PET-MAD-S 1.6 (machine-learned potential) predicts that ordered V3Mo0.5W1.5 in Amm2 has a V/N of 14.4 A^3/atom. evGW@r2SCAN predicts that Mg4Rb2KCsP4 in I4mm has a computed minimum vertical band gap of 2.986 eV.